* Mg7Sn (P-6m2): r2SCAN convex hull distance ΔE_hull 54 meV per atom, cohesive energy (E_coh) 1.95 eV/atom, Fermi-level density of states 0.43 per eV per atom, unrenormalized Sommerfeld coefficient γ0 8.08 mJ/(mol K²), ρ 2.66 g/cm3, formation enthalpy with spin-orbit coupling -0.043 eV/atom
* Au1 In1 Mg3 (#12): r2SCAN convex hull distance ΔE_hull 64 meV per atom, cohesive energy (E_coh) 2.49 eV/atom, Fermi-level density of states 0.31 per eV per atom, unrenormalized Sommerfeld coefficient γ0 3.70 mJ/(mol K²), ρ 5.93 g/cm3, formation enthalpy with spin-orbit coupling -0.308 eV/atom
* ordered BaGa₁.₅Al₀.₅ (#8): r2SCAN convex hull distance ΔE_hull 39 meV per atom, cohesive energy (E_coh) 3.18 eV/atom, Fermi-level density of states 0.13 per eV per atom, unrenormalized Sommerfeld coefficient γ0 0.93 mJ/(mol K²), ρ 5.43 g/cm3
* Mo2 V13 (#2): r2SCAN convex hull distance ΔE_hull 5 meV per atom, cohesive energy (E_coh) 4.85 eV/atom, Fermi-level density of states 1.07 per eV per atom, unrenormalized Sommerfeld coefficient γ0 37.8 mJ/(mol K²), ρ 6.90 g/cm3
* Zr₂InN MAX phase: r2SCAN convex hull distance ΔE_hull 0.0 meV per atom, cohesive energy (E_coh) 5.87 eV/atom, Fermi-level density of states 0.40 per eV per atom, unrenormalized Sommerfeld coefficient γ0 3.80 mJ/(mol K²), ρ 7.40 g/cm3; vs observed: density = 7.53 g/cm³ (hexagonal, X-ray density)
* Pd4 Pt3 Zr1 (#71): r2SCAN convex hull distance ΔE_hull 0.0 meV per atom, cohesive energy (E_coh) 5.46 eV/atom, Fermi-level density of states 0.67 per eV per atom, unrenormalized Sommerfeld coefficient γ0 12.64 mJ/(mol K²), ρ 14.63 g/cm3, formation enthalpy with spin-orbit coupling -0.549 eV/atom
* Ba4 Bi1 O12 Sn3 (#229): r2SCAN convex hull distance ΔE_hull 27 meV per atom, cohesive energy (E_coh) 5.03 eV/atom, Fermi-level density of states 0.14 per eV per atom, unrenormalized Sommerfeld coefficient γ0 6.8 mJ/(mol K²), ρ 7.33 g/cm3, formation enthalpy with spin-orbit coupling -2.290 eV/atom
* Co2 Cu1 Y1 (#160): r2SCAN convex hull distance ΔE_hull 82 meV per atom, cohesive energy (E_coh) 4.45 eV/atom, Fermi-level density of states 0.49 per eV per atom, unrenormalized Sommerfeld coefficient γ0 4.60 mJ/(mol K²), ρ 6.82 g/cm3
* Cr1 Ir1 O8 Sc2 (#65): r2SCAN convex hull distance ΔE_hull 123 meV per atom, cohesive energy (E_coh) 5.76 eV/atom, Fermi-level density of states 0.06 per eV per atom, unrenormalized Sommerfeld coefficient γ0 1.8 mJ/(mol K²), ρ 5.78 g/cm3, formation enthalpy with spin-orbit coupling -2.323 eV/atom
* La1 Sn2 (#65): r2SCAN convex hull distance ΔE_hull 15 meV per atom, cohesive energy (E_coh) 4.20 eV/atom, Fermi-level density of states 0.44 per eV per atom, unrenormalized Sommerfeld coefficient γ0 3.15 mJ/(mol K²), ρ 7.01 g/cm3, formation enthalpy with spin-orbit coupling -0.715 eV/atom
* Hf4 Ir5 Mg1 (#123): r2SCAN convex hull distance ΔE_hull 75 meV per atom, cohesive energy (E_coh) 7.20 eV/atom, Fermi-level density of states 0.50 per eV per atom, unrenormalized Sommerfeld coefficient γ0 11.8 mJ/(mol K²), ρ 16.61 g/cm3, formation enthalpy with spin-orbit coupling -0.915 eV/atom
* Ag2 Sc1 Te3 (#11): r2SCAN+rVV10 convex hull distance ΔE_hull 92 meV per atom, cohesive energy (E_coh) 3.56 eV/atom, Fermi-level density of states 0.38 per eV per atom, unrenormalized Sommerfeld coefficient γ0 5.40 mJ/(mol K²), ρ 6.37 g/cm3, formation enthalpy with spin-orbit coupling -0.550 eV/atom
* Ca2 O6 Sc1 Zr1 (#14): r2SCAN convex hull distance ΔE_hull 117 meV per atom, cohesive energy (E_coh) 6.39 eV/atom, Fermi-level density of states 0.69 per eV per atom, unrenormalized Sommerfeld coefficient γ0 16.3 mJ/(mol K²), ρ 4.06 g/cm3
* In4 Pd4 Sc3 (#71): r2SCAN convex hull distance ΔE_hull 96 meV per atom, cohesive energy (E_coh) 4.15 eV/atom, Fermi-level density of states 0.43 per eV per atom, unrenormalized Sommerfeld coefficient γ0 11.1 mJ/(mol K²), ρ 7.82 g/cm3
* Ba2 Ca1 Sn6 (#164): r2SCAN convex hull distance ΔE_hull 106 meV per atom, cohesive energy (E_coh) 3.40 eV/atom, Fermi-level density of states 0.51 per eV per atom, unrenormalized Sommerfeld coefficient γ0 10.80 mJ/(mol K²), ρ 5.87 g/cm3, formation enthalpy with spin-orbit coupling -0.543 eV/atom
* Ag4 F10 Te1 (#87): r2SCAN convex hull distance ΔE_hull 107 meV per atom, cohesive energy (E_coh) 3.03 eV/atom, Fermi-level density of states 0.34 per eV per atom, unrenormalized Sommerfeld coefficient γ0 12.2 mJ/(mol K²), ρ 6.05 g/cm3, formation enthalpy with spin-orbit coupling -1.527 eV/atom
* Mn3 Ni2 Y1 (#65): r2SCAN convex hull distance ΔE_hull 11 meV per atom, cohesive energy (E_coh) 4.09 eV/atom, Fermi-level density of states 0.62 per eV per atom, unrenormalized Sommerfeld coefficient γ0 8.76 mJ/(mol K²), ρ 6.56 g/cm3
* NiGe2P3 (Imm2): r2SCAN convex hull distance ΔE_hull 31 meV per atom, cohesive energy (E_coh) 3.96 eV/atom, Fermi-level density of states 0.25 per eV per atom, unrenormalized Sommerfeld coefficient γ0 3.54 mJ/(mol K²), ρ 4.47 g/cm3
* Cu1 Rh9 V2 (#123): r2SCAN convex hull distance ΔE_hull 14 meV per atom, cohesive energy (E_coh) 5.46 eV/atom, Fermi-level density of states 0.83 per eV per atom, unrenormalized Sommerfeld coefficient γ0 23.4 mJ/(mol K²), ρ 11.27 g/cm3
* Ag1 Se3 Te2 (#71): r2SCAN+rVV10 convex hull distance ΔE_hull 71 meV per atom, cohesive energy (E_coh) 2.70 eV/atom, Fermi-level density of states 0.41 per eV per atom, unrenormalized Sommerfeld coefficient γ0 5.82 mJ/(mol K²), ρ 6.69 g/cm3, formation enthalpy with spin-orbit coupling 0.014 eV/atom
* Ag1 Pd3 Y4 (#25): r2SCAN convex hull distance ΔE_hull 6 meV per atom, cohesive energy (E_coh) 4.72 eV/atom, Fermi-level density of states 0.65 per eV per atom, unrenormalized Sommerfeld coefficient γ0 12.32 mJ/(mol K²), ρ 7.10 g/cm3
* As8 Te9 (#166): r2SCAN+rVV10 convex hull distance ΔE_hull 31 meV per atom, cohesive energy (E_coh) 2.74 eV/atom, Fermi-level density of states 0.03 per eV per atom, unrenormalized Sommerfeld coefficient γ0 1.2 mJ/(mol K²), ρ 6.28 g/cm3, formation enthalpy with spin-orbit coupling 0.028 eV/atom
* La1 Pd1 Pt4 (#216): r2SCAN convex hull distance ΔE_hull 61 meV per atom, cohesive energy (E_coh) 5.87 eV/atom, Fermi-level density of states 0.39 per eV per atom, unrenormalized Sommerfeld coefficient γ0 5.58 mJ/(mol K²), ρ 15.57 g/cm3, formation enthalpy with spin-orbit coupling -0.723 eV/atom
* Cu1 Sr4 (#87): r2SCAN convex hull distance ΔE_hull 100 meV per atom, cohesive energy (E_coh) 2.15 eV/atom, Fermi-level density of states 0.88 per eV per atom, unrenormalized Sommerfeld coefficient γ0 10.40 mJ/(mol K²), ρ 3.18 g/cm3